Calculated properties

1. HoPdSb (holmium palladium antimonide) (F4̄3m, no. 216): r²SCAN V/N 23.3 Å³/atom
2. Ra2AcTaO6 (C2/m): r²SCAN band gap E_g neglecting spin-orbit coupling (r2SCAN) 4.04 eV
3. Al2ZrO5 (Pmmn): r²SCAN net spin moment 0.00 μ_B/atom
4. intermetallic Au₆Sn₃Bi (Cmc2₁, no. 36), (1 0 0) surface plane, 9.3 Å film: LDA calculated energy band gap 0.00 eV
5. GaN(101̄0)/Ca₃Au interface: r²SCAN interfacial energy 0.13 J/m²
6. wurtzite gallium(III) nitride, defect pair of a S atom occupying a N lattice site and a N self-interstitial: r²SCAN (remark: the host may rearrange around S_N–N_i(+2)) E_bind for S_N• + Nᵢ• → (S_N–Nᵢ)•• (> 0 is attractive) -2.23 eV
7. CeAgCl₆ (cerium silver chloride) (P2₁/c, no. 14): HSE06 average altermagnetic spin splitting (HSE06) 0.014 eV
8. Th₂BeC₂ (thorium beryllium carbide) (I4/mmm, no. 139): r²SCAN Drude plasma energy ħΩ_p 5.16 eV, root mean square (RMS) electron velocity on the Fermi surface 5.89 ×10⁵ m/s, electrical resistivity times electron MFP 11.7 ×10⁻¹⁶ Ω m², lowest free-carrier plasma energy 4.56 eV, max. plasma freq. 6.19 eV, ρ_0λ along the best axis 7.99 ×10⁻¹⁶ Ω m²
9. intermetallic Sr₃Pd₂Sn₉ (Immm, no. 71): r²SCAN absorption cross section per unit volume of a small sphere in water from 400 to 700 nm 15 μm²/μm³, absorption cross section per unit volume of a small sphere in water from 700 to 1350 nm 4.7 μm²/μm³
10. intermetallic BaRhZn₂ (R3m, no. 160): r²SCAN reflectance at 450 nm 57 %, reflectance at 550 nm 58 %, reflectance at 633 nm 57 %, reflectance at 650 nm 58 %
11. Mn₁₀Ge₃Si₃ (P6̄2m, no. 189): r²SCAN V/N 13.3 Å³/atom
12. PdIn (Pm-3m): r²SCAN mean formation energy of a set of vacancies 0.31 eV
13. Cs2SnGeF2Br4 (Pm): LDA heat of formation -1.95 eV atom⁻¹
14. Cr6GaSi (Pm-3): r²SCAN net spin moment 0.00 μ_B/atom
15. CdSnSbP (Cc, no. 9): r2SCAN+rVV10 hole eff. mass (9° from c) 0.13 m_0, m_h* (∥ b) 0.42 m_0, valence-band hole effective mass at an angle of 9° to the reciprocal axis a* 0.54 m_0
16. CeEuN2 (R-3m): r²SCAN interband imaginary permittivity ε″ at 3 eV 6.4, interband imaginary permittivity ε″ at 5 eV 3.0